1. AlGaP2 (P-4m2): PBEsol K0 86 GPa